Simulation summary

Ba2GeP2 (space group P21/c) / DFT-r2SCAN / volume: 30.0 Å³/atom
CaLaAuNi (space group Amm2) / PET-OMat-S (machine-learned potential) / volume: 24.9 Å³/atom
GeSiC2 (space group P-4m2, No. 115), -1.2% biaxial strain in the (001) plane / PBEsol+D3(BJ) / volume: 10.8 Å³/atom
CoRhW2 (space group P4/mmm, No. 123) / DFT-r2SCAN / volume: 13.8 Å³/atom
RuIr2AgCu4 (space group R-3m) / DFT-PBEsol / volume: 12.9 Å³/atom
Ir2LaGeSi (space group I4mm, No. 107) / DFT-r2SCAN / volume: 18.2 Å³/atom
RhReP2 (space group C2/m, No. 12) / r2SCAN+rVV10 / volume: 15.0 Å³/atom
Ti2Zr2CN3 (space group R3m, No. 160), +1.2% uniaxial strain along [0001] / DFT-PBEsol / volume: 10.8 Å³/atom
CaClAt (space group P4/nmm, No. 129) / r2SCAN+D3(BJ) / volume: 29.7 Å³/atom
SnBr2 (space group C2/m) / DFT (LDA) / volume: 29.2 Å³/atom
Th5Sn3O (space group P63/mcm) / DFT-r2SCAN / volume: 26.8 Å³/atom
AlInS3 (space group R3m, No. 160), +2.25% biaxial strain in the (0001) plane / rev-vdW-DF2 / volume: 22.6 Å³/atom